{"compound": "TlFr3As2", "space_group": "Ibam", "method": "r²SCAN+rVV10", "nearest neighbours (Tl–As) [Å]": 2.82, "nearest neighbours (Fr–As) [Å]": 3.61}
{"compound": "AuGeF6", "space_group": "P-1", "method": "r²SCAN+rVV10", "nearest neighbours (Ge–F) [Å]": 1.75, "nearest neighbours (Au–F) [Å]": 2.12}
{"compound": "CuRh6Ni5", "space_group": "Immm", "method": "r²SCAN", "nearest neighbours (Ni–Rh) [Å]": 2.56, "nearest neighbours (Ni–Ni) [Å]": 2.57, "nearest neighbours (Rh–Cu) [Å]": 2.60}
{"compound": "Zn2Au2Y", "space_group": "I4/mmm", "method": "r²SCAN", "nearest neighbours (Au–Zn) [Å]": 2.64, "nearest neighbours (Y–Au) [Å]": 3.08}
{"compound": "GaIrZr4", "space_group": "P4/mcc", "method": "r²SCAN", "nearest neighbours (Zr–Ir) [Å]": 2.80, "nearest neighbours (Ga–Ga) [Å]": 2.81}
{"compound": "C2H8N4O4Se", "space_group": "P-1", "method": "r²SCAN+rVV10", "nearest neighbours (H–N) [Å]": 1.01, "nearest neighbours (H–O) [Å]": 1.01, "nearest neighbours (C–O) [Å]": 1.24, "nearest neighbours (C–N) [Å]": 1.31, "nearest neighbours (O–Se) [Å]": 1.67}
{"compound": "FeZnGe2O6", "space_group": "P21/c", "method": "r²SCAN+U", "nearest neighbours (Ge–O) [Å]": 1.72, "nearest neighbours (Zn–O) [Å]": 1.95, "nearest neighbours (Fe–O) [Å]": 2.06}
{"compound": "C4H10Cl2FeN2", "space_group": "C2/c", "method": "r²SCAN+rVV10", "nearest neighbours (N–H) [Å]": 1.03, "nearest neighbours (H–C) [Å]": 1.09, "nearest neighbours (N–Fe) [Å]": 2.17, "nearest neighbours (H–Cl) [Å]": 2.40}
{"compound": "C12H14ClN4O7Re", "space_group": "P-1", "method": "r²SCAN+rVV10", "nearest neighbours (N–H) [Å]": 1.02, "nearest neighbours (C–H) [Å]": 1.08, "nearest neighbours (C–N) [Å]": 1.15, "nearest neighbours (C–O) [Å]": 1.16, "nearest neighbours (O–Cl) [Å]": 1.44, "nearest neighbours (Re–C) [Å]": 1.91}
{"compound": "GdS3H3", "space_group": "P63/m", "method": "r²SCAN", "nearest neighbours (H–S) [Å]": 1.34, "nearest neighbours (Gd–S) [Å]": 2.91}
{"compound": "ordered VRuSb0.5As0.5", "space_group": "Pm", "method": "r²SCAN", "nearest neighbours (V–Ru) [Å]": 2.42, "nearest neighbours (Ru–As) [Å]": 2.48, "nearest neighbours (Ru–Sb) [Å]": 2.57}
{"compound": "PdIrSi2", "space_group": "Pmc21", "method": "r²SCAN", "nearest neighbours (Ir–Si) [Å]": 2.40, "nearest neighbours (Pd–Si) [Å]": 2.44}
{"compound": "Nb2Ba3S9", "space_group": "P21/c", "method": "r²SCAN+rVV10", "nearest neighbours (S–S) [Å]": 2.12, "nearest neighbours (Nb–S) [Å]": 2.25, "nearest neighbours (Ba–S) [Å]": 3.16}
{"compound": "Ru2PdGa4", "space_group": "I4/mmm", "method": "r²SCAN", "nearest neighbours (Pd–Ga) [Å]": 2.58, "nearest neighbours (Ru–Ga) [Å]": 2.58}
{"compound": "AgKSe2", "space_group": "C2/c", "method": "r²SCAN+rVV10", "nearest neighbours (Se–Se) [Å]": 2.46, "nearest neighbours (Ag–Se) [Å]": 2.55, "nearest neighbours (K–Se) [Å]": 3.23}
{"compound": "LaAg3Se3", "space_group": "R-3", "method": "r²SCAN+rVV10", "nearest neighbours (Ag–Se) [Å]": 2.66, "nearest neighbours (La–Se) [Å]": 3.00}
{"compound": "Zr4Ti3", "space_group": "P63/m", "method": "r²SCAN", "nearest neighbours (Ti–Ti) [Å]": 2.88, "nearest neighbours (Zr–Ti) [Å]": 2.94, "nearest neighbours (Zr–Zr) [Å]": 3.10}
{"compound": "PuTl3F7", "space_group": "Cm", "method": "r²SCAN", "nearest neighbours (Pu–F) [Å]": 2.17, "nearest neighbours (Tl–F) [Å]": 2.53}
{"compound": "Tl2Ag3(PO4)3", "space_group": "C2/c", "method": "r²SCAN", "nearest neighbours (P–O) [Å]": 1.52, "nearest neighbours (Tl–O) [Å]": 2.17, "nearest neighbours (Ag–O) [Å]": 2.43}
{"compound": "LaNaK2Br6", "space_group": "P21/c", "method": "r²SCAN+rVV10", "nearest neighbours (Na–Br) [Å]": 2.91, "nearest neighbours (La–Br) [Å]": 2.93, "nearest neighbours (K–Br) [Å]": 3.25}
{"compound": "Zr6As2S", "space_group": "C2/m", "method": "r²SCAN", "nearest neighbours (Zr–S) [Å]": 2.51, "nearest neighbours (Zr–As) [Å]": 2.78}
{"compound": "BiLaBa2O6", "space_group": "R-3", "method": "r²SCAN", "nearest neighbours (Bi–O) [Å]": 2.11, "nearest neighbours (La–O) [Å]": 2.37, "nearest neighbours (Ba–O) [Å]": 2.73}
{"compound": "Rh2Ca3Ge4", "space_group": "C2/m", "method": "r²SCAN", "nearest neighbours (Rh–Ge) [Å]": 2.42, "nearest neighbours (Ca–Ge) [Å]": 3.05}
{"compound": "Sn4Rh2Ni", "space_group": "R-3m", "method": "r²SCAN", "nearest neighbours (Rh–Sn) [Å]": 2.62, "nearest neighbours (Ni–Rh) [Å]": 2.63, "nearest neighbours (Ni–Sn) [Å]": 2.67}